Simulation summary

Task: estimate the PET-OMat-S (machine-learned potential) result for YCr2O6 (P-31m).
Answer: unit cell volume (9 atoms) 106.0 Å³

Q: What does r2SCAN+rVV10 give for Ba3SrPd (Pmn21)?
A: The cell volume V (Z = 2) is 510.4 Å³.